beta-MgCl2 in P-3m1, electrons
functional: HSE06 with spin–orbit coupling
highest power factor over relaxation time (300 K): 2.6 ×10¹⁰ W/(m K² s)
highest power factor over relaxation time (600 K): 7.1 ×10¹⁰ W/(m K² s)
highest power factor over relaxation time (900 K): 13 ×10¹⁰ W/(m K² s)

tetragonal U3Al2Si3 (uranium aluminum silicide) in I4cm
functional: r2SCAN
electrons per atom (filled shells, U 6d): 2.9
band centre from the Fermi level (filled shells, U 6d): -2.78 eV
electrons per atom (filled shells, U 5f): 2.9
band centre from the Fermi level (filled shells, U 5f): -0.63 eV
electrons per atom (filled shells, Al 3p): 1.8
band centre from the Fermi level (filled shells, Al 3p): -3.33 eV